DFT results

1. RbTlHfSe3 in P21/m, (001) surface: r²SCAN+rVV10 surface ionization potential 4.86 eV
2. anti-ReO3 tricopper nitride, biaxially strained by +2.4% in the (110) plane: rev-vdW-DF2 frequency of the lowest Γ-point optical mode (negative values denote imaginary frequencies) 96.60 1/cm